Calculated properties

MACE-MPA-0 (machine-learned potential) gives WMoGeSi3 in Amm2 a volume of the conventional unit cell of 167.3 Å³, a number of formula units Z of 2 and a volume per atom of 13.94 Å³.